DFT results

anatase iridium oxide (I4₁/amd) was studied in SevenNet-l3i5 (machine-learned potential), where its unit cell volume equals 151.1 Å³ and its number of atoms in the cell equals 12.
Within r²SCAN+rVV10, La2ZnNiS6 (Pc) is found to have a unit cell volume of 1654 Å³, a number of formula units Z of 8 and a volume per atom of 20.68 Å³.
tetragonal Ca₃PClBr₂ (P4/mmm) was studied in PET-OMAD-S (machine-learned potential), where its unit cell volume equals 189.4 Å³, its number of formula units Z equals 1 and its volume per atom equals 27.05 Å³.
monoclinic C₁₈H₁₀Cl₂O₂Te₂ (P2₁/c) was studied in r²SCAN+D3(BJ), where its unit cell volume (Z = 2) equals 826.1 Å³ and its volume per atom equals 12.15 Å³.
Within r²SCAN+U, trigonal Mg₂₀CoO₂₁ (P3̄m1) is found to have a unit cell volume (Z = 1) of 391.0 Å³ and a volume per atom of 9.310 Å³.
Within rMS-RPBEl, AlB2-type hafnium diboride (P6/mmm) is found to have a unit cell volume (3 atoms) of 29.71 Å³.
Within r²SCAN, orthorhombic CoPd₂Ni₃GeSi₅ (Pmm2) is found to have a unit cell volume of 150.4 Å³ and a number of atoms in the cell of 12.
Within revPBE, Ba2HgS5 (Pnma) is found to have a unit cell volume of 959.4 Å³, a number of atoms in the cell of 32 and a volume per atom of 29.98 Å³.
Within r²SCAN, rhombohedral scandium(III) sulfide (Sc₂S₃) (R3̄c) is found to have a unit cell volume (hexagonal axes, Z = 6) of 635.4 Å³.
orthorhombic NiPt (Cmmm) was studied in r²SCAN, where its unit cell volume (16 atoms) equals 212.6 Å³.
Within optB86b-vdW, tetragonal Cr₂Sn (I4/mmm) is found to have a unit cell volume (Z = 2) of 85.19 Å³.
Mn2CoAl (F-43m) was studied in GGA-PBEsol (remark: doubtful), where its unit cell volume (16 atoms) equals 180.0 Å³.
Within GGA-PBEsol, triclinic ZnCdSb₈ (P1̄) is found to have a unit cell volume of 293.1 Å³ and a number of formula units Z of 1.
Within r²SCAN, tetragonal RhBe₈Sn₃Si₄As₁₆ (I4̄) is found to have a unit cell volume of 1290 Å³, a number of formula units Z of 2 and a volume per atom of 20.16 Å³.
Within r²SCAN, orthorhombic ordered RhSi₀.₅Ge₀.₅ (Pmc2₁) is found to have a unit cell volume (8 atoms) of 114.7 Å³.
Within r²SCAN, Rh2TeS2 (Pbcn) is found to have a unit cell volume of 358.2 Å³ and a number of atoms in the cell of 20.